Formula & Space group & Theory & Remark & Result \\
\hline
orthorhombic SrZn$_{2}$O$_{3}$ & #71 & r2SCAN shifted to the HSE06 gap & - & refractive index at long wavelengths 1.95; electronic permittivity 3.79; refractive index at 589 nm 1.99; birefringence at long wavelengths 0.035; birefringence at 589 nm 0.037; Abbe number 29 \\
Ru$_{2}$Si deposited on Si(100), with interfacial Er & - & r2SCAN with HSE06 band edges & this method failed its lab check; 4f levels left out & electron barrier 0.55 eV; hole barrier 0.56 eV \\